Calculated properties

DFT-r2SCAN predicts that NaLiSnF6 (P312) has a unit-cell volume of 107.4 Å³ and a number of atoms in the cell of 9. DFT-r2SCAN predicts that Ti3Ir2CuGaAl2 (Amm2) has a unit-cell volume of 266.3 Å³, a number of atoms in the cell of 18 and a volume per atom of 14.80 Å³. DFT-r2SCAN predicts that NASICON-type Na4V2(PO4)3 has a unit-cell volume (hexagonal axes) of 1470 Å³ and a number of atoms in the cell of 126. r2SCAN+rVV10 gives YBiNb2O8 (C2) a unit-cell volume (24 atoms) of 302.9 Å³. DFT-r2SCAN gives AuVO4 (C2/c) a unit-cell volume (Z = 4) of 372.5 Å³. DFT-r2SCAN predicts that CdMnAu2 (Fm-3m) has a unit-cell volume (16 atoms) of 284.0 Å³ and a volume per atom of 17.75 Å³. DFT-PBEsol gives NaAu2AlF6 (R-3) a unit-cell volume (hexagonal axes, 30 atoms) of 386.8 Å³. r2SCAN+rVV10 gives ThTe4 (P4/nbm) a unit-cell volume of 350.8 Å³, a number of formula units Z of 2 and a volume per atom of 35.08 Å³. DFT-HSE06 predicts that HfTa2TiSi2 (Pmc21) has a unit-cell volume of 196.8 Å³ and a number of formula units Z of 2. SevenNet-l3i5 (machine-learned potential) predicts that Ti4AuIn3 (P4/mmm) has a unit-cell volume (Z = 1) of 150.7 Å³. PET-OMAD-S (machine-learned potential) gives YScTa2Ir4Sb3P (Pm) a unit-cell volume of 239.8 Å³ and a number of atoms in the cell of 12. DFT-PBEsol gives Hg7S2Se2Te3 (R3m) a unit-cell volume (hexagonal axes) of 1267 Å³ and a number of atoms in the cell of 42. DFT-r2SCAN gives Zn2TlSb2 (I4cm) a unit-cell volume (20 atoms) of 526.2 Å³ and a volume per atom of 26.31 Å³. r2SCAN+rVV10 gives Y2ZrN2S2 (Pnma) a unit-cell volume (Z = 4) of 495.3 Å³. PBE+D3(BJ) gives Cd3SeTe2 (P3m1) a unit-cell volume of 396.3 Å³, a number of formula units Z of 2 and a volume per atom of 33.02 Å³. DFT-r2SCAN gives Ti8ON3 (C2/m) a unit-cell volume (Z = 2) of 294.5 Å³.